Hf2CN4 (P-3m1) by vdW-DF-C09 => cell volume 85.24 Å³, number of formula units Z 1
Ca4Mn4P4CN3 (#107) by DFT-PBEsol => cell volume (Z = 2) 435.6 Å³, volume per atom 13.61 Å³
Ba2SrCaNi (#123) by DFT (r2SCAN) => cell volume (Z = 1) 223.1 Å³
Cu2ZnSnS4 (P-42m) by rev-vdW-DF2 => cell volume (8 atoms) 160.7 Å³
ZrFeIrIn (#216) by hybrid DFT (HSE06) => cell volume 258.5 Å³, number of atoms in the cell 16, volume per atom 16.16 Å³
GeSc2SeTe3 (#44) by DFT (r2SCAN) => cell volume (Z = 2) 392.4 Å³
Cs2VF4 (#139) by DFT-PBEsol (remark: not the ground state) => cell volume (Z = 2) 260.6 Å³, volume per atom 18.61 Å³
W2Ti2CuAl3 (#99) by hybrid DFT (HSE06) => cell volume (8 atoms) 121.3 Å³, volume per atom 15.16 Å³
Ru4Pt2NiAl7 (#12) by PET-OMat-S (machine-learned potential) => cell volume 377.7 Å³, number of atoms in the cell 28
K2MgGeSe4 (#121) by r2SCAN+rVV10 => cell volume 422.9 Å³, number of atoms in the cell 16, volume per atom 26.43 Å³
Nb3Ge (niobium-germanium) (#123) by DFT (r2SCAN) => cell volume (16 atoms) 276.8 Å³, volume per atom 17.30 Å³
Tl6SI4 (#128) by B3LYP (remark: it relaxed far from the starting structure) => cell volume 1037 Å³, number of formula units Z 2, volume per atom 47.13 Å³
Zr5RuSb2 (#60) by DFT-PBEsol => cell volume (Z = 4) 668.2 Å³, volume per atom 20.88 Å³
TlNbO3 (thallium niobate) (#12) by DFT (r2SCAN) => cell volume 668.4 Å³, number of atoms in the cell 40
Fr2LuAgI6 (#225) by DFT (r2SCAN) => cell volume (Z = 4) 1744 Å³
C10H8N2O2S (#2) by rVV10 => cell volume 469.5 Å³, number of atoms in the cell 46, volume per atom 10.21 Å³